Computed values

Task: estimate the DFT-r2SCAN result for MgNi8 (I4/mmm).
Answer: energy above the hull (EAH) 60 meV per atom, cohesive energy per atom 4.32 eV atom⁻¹, electronic density of states at the Fermi level N(EF) 1.03 per eV per atom, γ_bare 21.87 mJ/(mol K²) and calculated density 8.25 g/cm^3

Q: What does DFT-r2SCAN give for Co2La2Y (C2/c)?
A: The energy above the hull (EAH) is 124 meV per atom, the cohesive energy per atom is 4.25 eV atom⁻¹, the electronic density of states at the Fermi level N(EF) is 0.68 per eV per atom, the γ_bare is 8.00 mJ/(mol K²) and the calculated density is 6.34 g/cm^3.

Q: What does DFT-r2SCAN give for Ba3CuGa4 (Pmmn)?
A: The energy above the hull (EAH) is 50 meV per atom, the cohesive energy per atom is 3.09 eV atom⁻¹, the electronic density of states at the Fermi level N(EF) is 0.36 per eV per atom, the γ_bare is 6.80 mJ/(mol K²) and the calculated density is 5.39 g/cm^3.

Q: What does DFT-r2SCAN give for AlPd12Y3 (P4/mmm)?
A: The energy above the hull (EAH) is 19 meV per atom, the cohesive energy per atom is 4.88 eV atom⁻¹, the electronic density of states at the Fermi level N(EF) is 0.54 per eV per atom, the γ_bare is 20.5 mJ/(mol K²) and the calculated density is 9.87 g/cm^3.

Task: estimate the DFT-r2SCAN result for Pt2Sn5 (R-3m).
Answer: energy above the hull (EAH) 67 meV per atom, cohesive energy per atom 4.26 eV atom⁻¹, electronic density of states at the Fermi level N(EF) 0.36 per eV per atom, γ_bare 5.88 mJ/(mol K²), calculated density 9.82 g/cm^3 and formation enthalpy with spin-orbit coupling -0.286 eV atom⁻¹

Q: What does DFT-r2SCAN give for HfTiV2Ge2 (I4mm)?
A: The energy above the hull (EAH) is 17 meV per atom, the cohesive energy per atom is 5.34 eV atom⁻¹, the electronic density of states at the Fermi level N(EF) is 0.38 per eV per atom, the γ_bare is 5.46 mJ/(mol K²), the calculated density is 8.24 g/cm^3 and the formation enthalpy with spin-orbit coupling is -0.648 eV atom⁻¹.

Q: What does DFT-r2SCAN give for AuPt3Si4Y2 (P-4m2)?
A: The energy above the hull (EAH) is 0.0 meV per atom, the cohesive energy per atom is 5.78 eV atom⁻¹, the electronic density of states at the Fermi level N(EF) is 0.35 per eV per atom, the γ_bare is 8.3 mJ/(mol K²), the calculated density is 10.2 g/cm^3 and the formation enthalpy with spin-orbit coupling is -1.042 eV atom⁻¹.

Q: What does DFT-r2SCAN give for Ag3Ba2Ge4In (P-4m2)?
A: The energy above the hull (EAH) is 53 meV per atom, the cohesive energy per atom is 3.41 eV atom⁻¹, the electronic density of states at the Fermi level N(EF) is 0.35 per eV per atom, the γ_bare is 8.3 mJ/(mol K²) and the calculated density is 7.02 g/cm^3.